Simulation summary

compound	space group	method	result
ZnMgSr	P21/c	r2SCAN	magnitude of e²qQ/h at the Mg site 5.32 MHz; highest NQR transition frequency for Mg 1.44 MHz; principal component of the electric field gradient at the zinc site -2.12 ×10²¹ V/m²; zinc electric field gradient (EFG) asymmetry parameter 0.85; magnitude of e²qQ/h at the Zn site 6.26 MHz; highest NQR transition frequency for Zn 1.70 MHz
UMnCsS4	P21/m	r²SCAN+rVV10	magnetic moment 0.86 μB/atom